Calculated properties

Calculations on FePt₅ [#189] with r2SCAN yield a cell volume V of 89.88 Å³ and a number of atoms in the cell of 6. Calculations on ordered NaCd₀.₅Zn₀.₅F₃ [#225] with HSE06 yield a cell volume V of 593.5 Å³ and a number of atoms in the cell of 40. With r2SCAN, we obtain for NiAg₄Sn [#12] a cell volume V of 204.3 Å³ and a number of formula units Z of 2. Calculations on beta-Li₃PO₄ [#31] with r2SCAN yield a cell volume V (16 atoms) of 153.3 Å³. With r2SCAN, we obtain for K₂Fe₄O₇ [#162] a cell volume V of 160.0 Å³, a number of atoms in the cell of 13 and a volume per atom of 12.31 Å³. With PBEsol, we obtain for ordered SrCaSi₀.₇₅Ge₀.₂₅ [#107] a cell volume V (24 atoms) of 727.4 Å³. Calculations on BaSrMgTeO₆ [#216] with r2SCAN yield a cell volume V (Z = 4) of 516.8 Å³. Calculations on IrPdGe₂ [#26] with optB88-vdW yield a cell volume V (8 atoms) of 132.2 Å³. With r2SCAN, we obtain for U₃Ni₂P₂ [#12] a cell volume V of 288.1 Å³ and a number of formula units Z of 2. Calculations on RuCu₄Al₃ [#156] with OFR2 yield a cell volume V of 104.7 Å³ and a number of formula units Z of 1. Calculations on VSiC₂ [#160] with PET-OMAD-S (machine-learned potential) yield a cell volume V (hexagonal axes, 12 atoms) of 130.1 Å³ and a volume per atom of 10.84 Å³. Calculations on ordered In₀.₅Al₀.₅P₀.₇₅As₀.₂₅ [#8] with PET-OMat-S (machine-learned potential) yield a cell volume V (16 atoms) of 384.8 Å³.